DFT results

According to DFT (r2SCAN), Cu6TiMoSe8 in No. 111 has a volume of the conventional unit cell (16 atoms) of 350.9 Å³.
At the DFT (r2SCAN) level, Sc2TeS in No. 194 shows a volume of the conventional unit cell (8 atoms) of 168.2 Å³.
At the DFT-PBEsol level, NiRhF6 in No. 147 shows a volume of the conventional unit cell of 273.8 Å³ and a number of atoms in the cell of 24.
According to DFT-PBEsol, Ta2NiPtSi2 in No. 115 has a volume of the conventional unit cell of 96.53 Å³, a number of formula units Z of 1 and a volume per atom of 16.09 Å³.
At the DFT (r2SCAN) level, Y7FeAl24O48 in No. 5 shows a volume of the conventional unit cell (Z = 2) of 1694 Å³.
At the hybrid DFT (HSE06) level, Co3Ni5 in Cmmm shows a volume of the conventional unit cell of 177.9 Å³ and a number of atoms in the cell of 16.
According to DFT-PBEsol, CuHf in No. 221 (remark: doubtful) has a volume of the conventional unit cell (Z = 1) of 32.51 Å³ and a volume per atom of 16.25 Å³.
At the rev-vdW-DF2 level, CaF2 in Pnma shows a volume of the conventional unit cell of 148.0 Å³ and a number of atoms in the cell of 12.
At the hybrid DFT (HSE06) level, CdZnSeS in No. 160 shows a volume of the conventional unit cell (hexagonal axes) of 291.6 Å³ and a number of formula units Z of 3.
According to hybrid DFT (HSE06), AgCuGa4 in No. 123 has a volume of the conventional unit cell (Z = 1) of 107.3 Å³ and a volume per atom of 17.89 Å³.
According to DFT (r2SCAN), chalcopyrite-type NaPN2 has a volume of the conventional unit cell of 171.7 Å³ and a number of formula units Z of 4.
According to DFT (LDA), zinc-blende lithium chloride has a volume of the conventional unit cell of 150.9 Å³ and a number of formula units Z of 4.
According to hybrid DFT (HSE06), ZrV2N in No. 129 has a volume of the conventional unit cell of 102.6 Å³, a number of atoms in the cell of 8 and a volume per atom of 12.83 Å³.
At the DFT-PBE level, SiIn in No. 119 shows a volume of the conventional unit cell of 85.75 Å³ and a number of formula units Z of 2.
At the r²SCAN+rVV10 level, D019 Ti3Sn in No. 194 shows a volume of the conventional unit cell (Z = 2) of 141.4 Å³.
According to r²SCAN+rVV10, Ca4PbTe5 in No. 139 has a volume of the conventional unit cell of 650.2 Å³ and a number of formula units Z of 2.
At the hybrid DFT (HSE06) level, Ga3AlP2As2 in Fmm2 shows a volume of the conventional unit cell (32 atoms) of 692.8 Å³ and a volume per atom of 21.65 Å³.
According to DFT-PBEsol, CaAu in No. 221 has a volume of the conventional unit cell of 45.46 Å³ and a number of formula units Z of 1.
At the PET-MAD-S 1.6 (machine-learned potential) level, Tc2N in P63/mmc shows a volume of the conventional unit cell of 67.40 Å³ and a number of atoms in the cell of 6.
At the DFT-PBEsol level, HgPb2Sn in No. 8 shows a volume of the conventional unit cell of 219.9 Å³ and a number of atoms in the cell of 8.
At the LDA+SOC level, ScTa2Ga4 in No. 139 shows a volume of the conventional unit cell (14 atoms) of 229.1 Å³.
At the DFT (r2SCAN) level, Sc3ZrCu8 in P3m1 shows a volume of the conventional unit cell of 176.9 Å³ and a number of formula units Z of 1.
According to DFT (r2SCAN), lithium titanium silicate in No. 2 has a volume of the conventional unit cell (Z = 2) of 178.9 Å³.
According to MACE-MPA-0 (machine-learned potential), CaCd5O6 in No. 189 has a volume of the conventional unit cell of 194.1 Å³ and a number of formula units Z of 1.